Simulation summary

Task: estimate the vdW-DF-cx result for the La-Ti-Pd-Rh compound LaTi₂PdRh [I4mm].
Answer: DOS within ~0.2 eV of E_F 0.837 states/eV per atom